At the r²SCAN+SOC level, the (100) surface of Ti2Pt (I4/mmm) (7.8 Å film) shows a work function φ of 3.70 eV. At the r²SCAN+rVV10 level, amorphous Ag25Sb14Ge9Te52 (remark: a learned potential made the glass; its conductivities tend to be high) shows a Cahill-Watson-Pohl minimum thermal conductivity at room temperature of 0.31 W m-1 K-1, a high-T Cahill-Watson-Pohl minimum thermal conductivity of 0.32 W m-1 K-1, a longitudinal speed of sound of 2.67 km s⁻¹ and a v_T of 1.37 km s⁻¹. At the r2SCAN meta-GGA level, Li3GaGeO5 (Pna21) shows a modulus of the germanium nuclear quadrupole coupling e²Qq/h of 45.8 MHz and a highest Ge NQR frequency of 7.21 MHz. According to r²SCAN+rVV10, Cs5HgBi2 (C2/c) has a net spin moment of 0.00 Bohr magnetons per atom.